DFT results

We ran HSE06, with r2SCAN's spin-orbit correction on SrAg2S2 in I41/amd (light: 405, lifetime: 1, gap: HSE06, bands: semilocal) and found that its calculated band gap in the cell is 2.99 eV.